Computed values

Within r2SCAN, SrMg3Ga2 (Immm) is found to have a density of states at the Fermi energy of 0.31 per eV per atom.